First-principles data

We ran PBEsol+DMFT on Ti4AgAl3 (I4/mmm) and found that its largest lasting moment of a d shell in the paramagnet is 0.338 μB, its largest instantaneous moment of a d shell is 1.684 μB and its mass enhancement of the quasiparticles is 1.388. When hexagonal NbCuSe2 (P63mc, No. 186) is calculated with PBEsol+DMFT, the largest lasting moment of a d shell in the paramagnet is 0.053 μB, the largest instantaneous moment of a d shell is 1.702 μB and the mass enhancement of the quasiparticles is 1.081. We ran PBEsol+DMFT on Mo incorporated on the Sn sublattice (Mo_Sn) in chalcopyrite zinc tin phosphide (I-42d, No. 122) (1 in 10) and found that its largest lasting moment of a d shell in the paramagnet is 1.695 μB and its largest instantaneous moment of a d shell is 2.280 μB. We ran PBEsol+DMFT on tetragonal TiCoCu (I4mm, No. 107) (at 7.5 GPa) and found that its largest lasting moment of a d shell in the paramagnet is 0.389 μB, its largest instantaneous moment of a d shell is 1.621 μB and its mass enhancement of the quasiparticles is 1.493. When rhombohedral Cs4CrGeBr12 (R-3m, No. 166) is calculated with PBEsol+DMFT, the largest lasting moment of a d shell in the paramagnet is 2.804 μB and the largest instantaneous moment of a d shell is 3.095 μB. When Zr2MnIr2NiAl2 (P-4m2) is calculated with PBEsol+DMFT, the largest lasting moment of a d shell in the paramagnet is 0.793 μB and the largest instantaneous moment of a d shell is 2.042 μB. We ran PBEsol+DMFT on tetragonal Pd4GeSi (P4/mmm, No. 123) and found that its largest lasting moment of a d shell in the paramagnet is 0.018 μB, its largest instantaneous moment of a d shell is 0.756 μB and its mass enhancement of the quasiparticles is 1.020. We ran PBEsol+DMFT on tetragonal FeRh4ZnCd2 (P4/mmm, No. 123) (remark: not the ground state) and found that its largest lasting moment of a d shell in the paramagnet is 2.980 μB and its largest instantaneous moment of a d shell is 3.115 μB. When V3Se2Te4 (P3m1) (on the lattice of Mo3Se2Te4) is calculated with PBEsol+DMFT, the largest lasting moment of a d shell in the paramagnet is 0.762 μB, the largest instantaneous moment of a d shell is 2.001 μB and the mass enhancement of the quasiparticles is 1.702. When tetragonal FeCo2Ni2 (I4mm, No. 107) is calculated with PBEsol+DMFT, the largest lasting moment of a d shell in the paramagnet is 2.110 μB and the largest instantaneous moment of a d shell is 2.548 μB. When rhombohedral La2Rh3Ge (R-3m, No. 166) (-1.5% biaxial strain in the (0001) plane) is calculated with PBEsol+DMFT, the largest lasting moment of a d shell in the paramagnet is 0.027 μB, the largest instantaneous moment of a d shell is 1.205 μB and the mass enhancement of the quasiparticles is 1.060. We ran PBEsol+DMFT on tetragonal TaNbW6 (P4/mmm, No. 123) and found that its largest lasting moment of a d shell in the paramagnet is 0.068 μB, its largest instantaneous moment of a d shell is 1.692 μB and its mass enhancement of the quasiparticles is 1.007. We ran PBEsol+DMFT on Mn2PtIn3 (P4/mmm) (on the lattice of Mn2NiIn3) and found that its largest lasting moment of a d shell in the paramagnet is 3.314 μB and its largest instantaneous moment of a d shell is 3.495 μB. We ran PBEsol+DMFT on rhombohedral Ti2MnCoSb2 (R3m, No. 160) and found that its largest lasting moment of a d shell in the paramagnet is 2.115 μB and its largest instantaneous moment of a d shell is 2.617 μB. We ran PBEsol+DMFT on tetragonal iron mononitride (I4/mmm, No. 139) and found that its largest lasting moment of a d shell in the paramagnet is 1.906 μB, its largest instantaneous moment of a d shell is 2.471 μB and its mass enhancement of the quasiparticles is 4.058. When orthorhombic Ca2MnO3 (Immm, No. 71) is calculated with PBEsol+DMFT, the largest lasting moment of a d shell in the paramagnet is 4.856 μB and the largest instantaneous moment of a d shell is 4.870 μB.